crystal & symmetry & case & theory & remark & result \\
\hline
tungstic oxide & P2$_{1}$/c, no. 14 & point defect $\mathrm{Mg_{i}}$ & r2SCAN with HSE06 band edges & further charges may be stable & transition level above valence band (+2/+1) 3.02 eV; transition level below conduction band (+2/+1) 0.06 eV; transition level below conduction band (+1/0) 0.02 eV \\
Al$_{2}$Cu$_{2}$S$_{3}$Te & C2, no. 5 & point defect $\mathrm{F_{S}}$, Wyckoff position 4c at (0.25, 0.28, 0.74) & HSE & - & transition level above valence band (+1/-1) 1.74 eV; transition level below conduction band (+1/-1) 0.64 eV \\
AlPd$_{2}$SbTi$_{2}$ & I$\bar{4}$2d, no. 122 & point defect $\mathrm{Sn_{Sb}}$ & r2SCAN with HSE06 band edges & - & transition level above valence band (0/-1) 0.09 eV; transition level below conduction band (0/-1) 0.78 eV \\
molybdenite (molybdenum(IV) sulfide) & P6$_{3}$/mmc, no. 194 & ($\mathrm{Ti_{Mo}}$–$\mathrm{Se_{S}}$) defect complex & HSE & - & transition level above valence band (0/-1) 0.16 eV; transition level below conduction band (0/-1) 1.27 eV; transition level above valence band (-1/-2) 0.59 eV; transition level below conduction band (-1/-2) 0.85 eV \\
AlIn$_{3}$Sb$_{4}$ & P$\bar{4}$3m, no. 215 & point defect $\mathrm{Sn_{In}}$ & DD-RSH-CAM & - & transition level above valence band (+1/0) 0.92 eV; transition level below conduction band (+1/0) 0.00 eV \\
wurtzite-stannite Cu$_{2}$MgSe$_{4}$Si & - & point defect $\mathrm{P_{Si}}$ & r2SCAN with HSE06 band edges & - & transition level above valence band (+1/0) 1.06 eV; transition level below conduction band (+1/0) 1.04 eV; transition level above valence band (0/-1) 1.50 eV; transition level below conduction band (0/-1) 0.60 eV \\
orthorhombic perovskite praseodymium indate & - & point defect $\mathrm{V_{O}}$, 8d site (0.2, 0.56, 0.69) & DD-RSH-CAM & further charges may be stable; 4f levels left out & transition level above valence band (+2/+1) 3.41 eV; transition level below conduction band (+2/+1) 1.83 eV; transition level above valence band (+1/0) 3.45 eV; transition level below conduction band (+1/0) 1.79 eV \\
amorphous Y2O3 & - & interstitial Ag, mean over sites & HSE & this method failed its lab check; a learned potential made the glass & transition level above valence band (+3/+2) 1.01 eV; transition level below conduction band (+3/+2) 4.14 eV; transition level above valence band (+2/+1) 1.13 eV; transition level below conduction band (+2/+1) 4.03 eV; transition level above valence band (+1/0) 3.95 eV; transition level below conduction band (+1/0) 1.21 eV \\
NH4ScAs2O7 & P21/c & Mg on Sc's site & DD-RSH-CAM & further charges may be stable; The perfect crystal gains by a distortion that a defect or a carrier set off in another calculation, so it is probably unstable at 0 K, and these numbers are for the undistorted form & transition level above valence band (0/-1) 3.00 eV; transition level below conduction band (0/-1) 5.52 eV \\
Mg$_{2}$N$_{3}$Ta & C2/m, no. 12 & point defect $\mathrm{Al_{Mg}}$, 2d site at (0, 0.5, 0.5) & HSE & - & transition level above valence band (+1/0) 2.13 eV; transition level below conduction band (+1/0) 0.00 eV \\
amorphous Ta2O5 & - & N on O's site, mean over sites & r²SCAN & the same calculation in HSE06 failed its lab check; a learned potential made the glass & transition level above valence band (+1/0) 1.51 eV; transition level above valence band (0/-1) 1.23 eV; transition level above valence band (+1/-1) 1.37 eV \\
La2MgNiO6 & R-3 & Li on Mg's site & r2SCAN with HSE06 band edges & - & transition level above valence band (+1/0) 0.34 eV; transition level below conduction band (+1/0) 2.33 eV; transition level below conduction band (0/-1) 2.31 eV \\
niocalite (Ca$_{7}$FNbO$_{17}$Si$_{4}$) & - & point defect $\mathrm{V_{Ca}}$, on the 2a site, fractional coordinates 0, 0.12, 0 & r2SCAN with HSE06 band edges & - & transition level above valence band (-1/-2) 2.17 eV; transition level below conduction band (-1/-2) 3.42 eV \\
wurtzite InAs & P63mc & O on As's site & r2SCAN+rVV10 with HSE06 band edges & - & transition level above valence band (+1/0) 0.46 eV; transition level below conduction band (+1/0) 0.00 eV \\
m-zirconium oxide & - & ($\mathrm{F_{i}}$–$\mathrm{La_{Zr}}$) defect complex & r²SCAN & the host may rearrange around La_Zr–F_i(0) & transition level above valence band (0/-2) 1.16 eV \\
wurtzite GaN & P63mc & Li on Ga's site next to Mn on Ga's site & HSE & - & transition level above valence band (-2/-3) 2.92 eV; transition level below conduction band (-2/-3) 0.28 eV \\